Task: estimate the r2SCAN, harmonic, at constant volume result for Nb3Be2Si2 in Immm.
Answer: harmonic heat capacity at 298 K by r2SCAN 135.8 J/(mol K)

Task: estimate the r2SCAN, harmonic, at constant volume result for In3GaO6 in R-3.
Answer: harmonic heat capacity at 298 K by r2SCAN 196 J/(mol K)

Q: What does r2SCAN+rVV10, harmonic, at constant volume give for Hf12Ti8Be2Ga5Sb9 in P-62m (element: Sb)?
A: The harmonic heat capacity at 298 K by r2SCAN is 832 J/(mol K).

Task: estimate the r2SCAN+rVV10, harmonic, at constant volume result for CdI2-type SiS2 in P-3m1.
Answer: harmonic heat capacity at 298 K by r2SCAN 61.8 J/(mol K)
As measured, SiS2 (Ibam) has a heat capacity of 77.5 J/(mol K) (298 K).